Computed values

rVV10 run on AsBiGe₂Se₅ (No. 156) finished: conventional cell volume = 234.7 Å³, number of atoms in the cell = 9, volume per atom = 26.08 Å³
DFT (r2SCAN) run on CaLa₃O₁₄Rh₄ (No. 166) finished: volume of the conventional unit cell (hexagonal axes, 66 atoms) = 840.2 Å³, volume per atom = 12.73 Å³
r2SCAN+SOC run on B₂LaRu₃ (No. 191) finished: volume of the unit cell (6 atoms) = 81.39 Å³
DFT (r2SCAN) run on SbZr (No. 225) finished: volume of the conventional unit cell = 199.7 Å³, number of formula units Z = 4, volume per atom = 24.96 Å³
DFT (r2SCAN) run on B₄Be (No. 87) finished: unit cell volume = 62.10 Å³, number of atoms in the cell = 10
r2SCAN+rVV10 run on Se₂Te₃Y₆Zn (No. 12) finished: cell volume = 640.1 Å³, number of formula units Z = 2, volume per atom = 26.67 Å³
SevenNet-l3i5 (machine-learned potential) run on O₂Si (No. 33) finished: cell volume V = 187.2 Å³, number of atoms in the cell = 12
DFT (r2SCAN) run on Ag₂Ga₂S₅Zn (No. 8) finished: cell volume = 421.3 Å³, number of atoms in the cell = 20
r2SCAN+rVV10 run on AlAs₃Ga₃Sb (No. 186) finished: volume of the conventional unit cell = 383.8 Å³, number of formula units Z = 2, volume per atom = 23.99 Å³
DFT (r2SCAN) run on LiLuS2 (I41/amd) finished: conventional cell volume (Z = 4) = 311.5 Å³
r2SCAN+rVV10 run on K₃La₂SmTe₆ (No. 12) finished: unit cell volume = 902.2 Å³, number of atoms in the cell = 24
DFT (PBEsol) run on LuRu (No. 221) finished: unit cell volume = 35.48 Å³, number of atoms in the cell = 2, volume per atom = 17.74 Å³
DFT (PBEsol) run on AsBi₃Ga₄ (No. 215) finished: cell volume = 234.1 Å³, number of formula units Z = 1
DFT (r2SCAN) run on Au₆HfNb (No. 12) finished: unit cell volume (16 atoms) = 283.4 Å³
MACE-MPA-0 (machine-learned potential) run on Rb2SnI6 (Fm-3m) finished: volume of the unit cell = 1665 Å³, number of atoms in the cell = 36
SevenNet-l3i5 (machine-learned potential) run on PdNiCu2Sn4 (P-3m1) finished: volume of the conventional unit cell (8 atoms) = 152.1 Å³
DFT (r2SCAN) run on LiO₄ScTi (No. 91) finished: unit cell volume (Z = 4) = 307.2 Å³, volume per atom = 10.97 Å³
DFT (PBEsol) run on LaO₄Ta (No. 115) finished: volume of the conventional unit cell (6 atoms) = 73.94 Å³
DFT (r2SCAN) run on Ba₂HNbO₆Sr (No. 4) finished: cell volume V (Z = 2) = 336.2 Å³
DFT (PBE) run on AlBN2 (Cm) finished: unit-cell volume = 141.5 Å³, number of atoms in the cell = 16, volume per atom = 8.842 Å³
DFT (r2SCAN) run on Al₂SiZr (No. 119) finished: volume of the unit cell (Z = 2) = 131.4 Å³
DFT (r2SCAN) run on CoIn₂Ni₅ (No. 38) finished: cell volume V = 205.0 Å³, number of formula units Z = 2
r2SCAN+rVV10 run on Cl₂Cu₃O₆Se₂ (No. 12) finished: conventional cell volume (26 atoms) = 390.0 Å³
DFT (PBEsol) run on BaCdAu2Zn (F222) (remark: doubtful: it relaxed to a cell whose proportions differ from the given one's by over 8%) finished: conventional cell volume (Z = 4) = 471.5 Å³